* FePt9Ga2 (space group P4/mmm): r²SCAN states at the Fermi level 0.64 per eV per atom
* Zr2NiRh (space group P2_1/m): r²SCAN shear modulus 37.7 GPa, Young's modulus 105 GPa, Poisson ratio 0.39, density 8.23 g/cm³, hydrostatic bulk modulus 154 GPa, universal anisotropy index 0.84
* NaMnCl4 (space group C2/c): HSE06 calculated least direct gap 2.71 eV
* Mn6FeRu (space group Cmmm): r²SCAN colour CIELAB (L*) 81, colour CIELAB (a*) -2, colour CIELAB (b*) 2, colour CIELAB (C*) 3